Calculated properties

Crystal & Symmetry & Functional & Result \\
\hline
Li$_2$NaTaSe$_2$S$_2$ & Fmm2, no. 42 & DFT-HSE06 & average electron effective mass 0.95 m0 \\
Sr3Ag4Si2 & C2/m & DFT-r2SCAN & volume per atom 25.8 Å³ per atom \\